Crystal, Symmetry, Case, Method, Surface electron affinity [eV]
NaAgF2, C2/m, "(100) surface, 8.2 Å film", DFT-HSE06, 3.1
WP3O9, Cc, "(10-1) surface, ending in O over O, O and W, from the bulk band edges", DFT-HSE06, 3.9
CaFeGe2O6(010) surface, "C2/c, monoclinic", "terminated by 2 O, with Ca beneath, from the bulk band edges", DFT-HSE06, 3.3
β-magnesium molybdate(001) surface, -, "terminated by O (out of MgO), with Mo beneath, from the bulk band edges", DFT-r2SCAN, 4.4